La2ScAlO6 (R-3) was studied in PBEsol, where its conventional cell volume (hexagonal axes, Z = 3) equals 357.1 Å³.
Within r²SCANh, FeMoO3 (C2/m) is found to have a volume of the conventional unit cell (20 atoms) of 225.6 Å³.
Ta4BC (I422) was studied in PET-OMAD-S (machine-learned potential), where its unit cell volume (12 atoms) equals 156.1 Å³.
Within PBEsol, MgPb3S4 (C2/m) is found to have a unit cell volume (16 atoms) of 378.9 Å³.